DFT results

Compound, Space group, measured, Theory, Result
beta1-Cu3Al, Fm-3m, "Cu3Al (phase not stated): heat capacity = 97.24 J/(mol K) (290 to 373 K, mean over 17-100 C)", PBEsol, lowest optical phonon at the zone centre (negative if imaginary) 161.2 cm⁻¹; mean linear thermal expansion coefficient at 300 K 16.57 10⁻⁶/K; mean Grüneisen parameter at 300 K 2.377; heat capacity at constant pressure at 300 K 96.64 J/(mol K); entropy at 298.15 K 131.80 J/(mol K)
YCoC2, Cmcm, -, r2SCAN, energy above hull 38 meV/atom; cohesive energy 6.37 eV/atom; states at Fermi level 0.11 per eV per atom; unenhanced Sommerfeld coefficient 1.08 mJ/(mol K²); density 6.22 g/cm³
double perovskite CoO6Sr2U, -, -, r2SCAN+U, vibrational entropy (50 K) 19 J/(mol K); vibrational entropy (100 K) 69 J/(mol K); vibrational entropy (200 K) 168 J/(mol K); vibrational entropy (298 K) 246 J/(mol K); vibrational entropy (600 K) 403 J/(mol K); vibrational entropy (1000 K) 527 J/(mol K)
MgCr2Al10, Cmcm, -, r2SCAN, energy above hull 78 meV/atom; cohesive energy 3.49 eV/atom; states at Fermi level 0.38 per eV per atom; unenhanced Sommerfeld coefficient 11.7 mJ/(mol K²); density 3.12 g/cm³